[r2SCAN+rVV10 with HSE06 band edges] Mg3TeSe2 (space group Cc), V on Mg's site, site 4a at 0.03 0.41 0.02, in the growth that favours it most: defect formation energy at mid-gap = 1.20 eV